Calculated properties

CoNi5 (space group P4/mmm), +0.8% uniaxial strain along [110]
functional: PBEsol+DMFT
electronic specific heat coefficient: 132.84 mJ/(mol K²)

Ir3Co4 (space group R-3m)
functional: PBEsol+DMFT
electronic specific heat coefficient: 74.27 mJ/(mol K²)